Simulation summary

With r2SCAN meta-GGA, we obtain for Th2Co15Ni2 in R-3m a volume of the unit cell (hexagonal axes, 57 atoms) of 739.9 Å³.

With PET-OMat-S (machine-learned potential), we obtain for Sc2Fe2CoAl in C2/m a cell volume (Z = 2) of 177.6 Å³ and a volume per atom of 14.80 Å³.

With DFT (PBEsol), we obtain for beta-Nb2N a unit cell volume (9 atoms) of 118.5 Å³ and a volume per atom of 13.17 Å³.

With PBE0, we obtain for Cs2InBr4Cl in I4mm a unit cell volume (16 atoms) of 674.5 Å³.

With MACE-MPA-0 (machine-learned potential), we obtain for MgLaPtIn3 in Pmma a unit-cell volume of 285.0 Å³ and a number of formula units Z of 2.

Calculations on perovskite YVO3 in Pnma with r²SCAN+U yield a volume of the conventional unit cell of 225.8 Å³ and a number of atoms in the cell of 20.

Calculations on HfFe4P2 in P42/mnm with r2SCAN meta-GGA yield a unit cell volume (14 atoms) of 176.8 Å³ and a volume per atom of 12.63 Å³.

With r2SCAN meta-GGA, we obtain for Zr2CoIrBi2 in Pm a volume of the unit cell (Z = 4) of 505.4 Å³.

Calculations on K3Ac2PuO6 in C2/m with r²SCAN+U yield a unit-cell volume of 461.8 Å³, a number of formula units Z of 2 and a volume per atom of 19.24 Å³.

With SevenNet-0 (machine-learned potential), we obtain for Co2MnAl in P4/mmm a unit cell volume (Z = 1) of 47.85 Å³ and a volume per atom of 11.96 Å³.

With DFT (PBEsol), we obtain for AgZn2AlTe4 in I-42m a cell volume (16 atoms) of 462.2 Å³.

Calculations on K2TlPaF8 in I-4m2 with r2SCAN meta-GGA yield a volume of the unit cell (Z = 2) of 431.3 Å³.

With revPBE+D3, we obtain for LiV3O8 in P21/m a cell volume (Z = 2) of 268.3 Å³.

Calculations on Lu2CoB6 in Pbam with r2SCAN meta-GGA yield a cell volume (Z = 4) of 352.4 Å³.

Calculations on Sn3Zn3SeTe5 in P2/m with DFT-LDA yield a volume of the conventional unit cell of 308.1 Å³ and a number of formula units Z of 1.

With PET-OMAD-S (machine-learned potential), we obtain for ordered Hg0.5Cd0.5S in R3m a unit-cell volume (hexagonal axes) of 300.2 Å³, a number of atoms in the cell of 12 and a volume per atom of 25.02 Å³.

With r2SCAN meta-GGA, we obtain for NaLi5O3 in Imm2 a cell volume of 165.2 Å³ and a number of atoms in the cell of 18.

Calculations on AgCuCdSiTe4 in I-4 with DFT-LDA yield a unit cell volume of 449.5 Å³ and a number of formula units Z of 2.

Calculations on MgCd2P2 in P-3m1 with r2SCAN meta-GGA yield a unit cell volume of 103.0 Å³ and a number of atoms in the cell of 5.

Calculations on Cu2ZnGeSTe3 in Amm2 with WC yield a unit cell volume of 805.5 Å³ and a number of formula units Z of 4.

With r2SCAN meta-GGA, we obtain for CSi3 in P-4m2 a volume of the conventional unit cell (4 atoms) of 58.74 Å³.

Calculations on LiAlNi4Se8 in F-43m with r2SCAN meta-GGA yield a cell volume V of 1066 Å³ and a number of atoms in the cell of 56.

With PET-MAD-S 1.6 (machine-learned potential), we obtain for ZrAgGe in I4/mmm a cell volume (Z = 4) of 221.0 Å³.

With r²SCAN+SOC, we obtain for Lu5CSe4 in I4/m a cell volume of 415.7 Å³ and a number of formula units Z of 2.

Calculations on cubic Laves phase LaRh2 with DFT (PBEsol) yield a unit cell volume of 435.4 Å³ and a number of atoms in the cell of 24.

With r²SCAN+rVV10, we obtain for KMn3S6 in P-3m1 a unit cell volume of 188.2 Å³ and a number of formula units Z of 1.

With r²SCAN+rVV10, we obtain for alpha-ScO(OH) in Pnma a unit cell volume (16 atoms) of 156.5 Å³.

With HSEsol, we obtain for TiMo2Al9 in Fmmm a unit cell volume (48 atoms) of 709.1 Å³ and a volume per atom of 14.77 Å³.

With BEEF-vdW, we obtain for LiPdH in P4/mmm a unit cell volume of 31.18 Å³ and a number of formula units Z of 1.

With PBE+D3(BJ), we obtain for HfSe2 in P63/mmc a volume of the conventional unit cell (6 atoms) of 145.0 Å³.

Calculations on Cs2SnI6 double perovskite with revPBE yield a cell volume of 2009 Å³, a number of atoms in the cell of 36 and a volume per atom of 55.81 Å³.

Calculations on RbScGeCl6 in P312 with DFT (PBEsol) yield a volume of the conventional unit cell of 276.9 Å³ and a number of formula units Z of 1.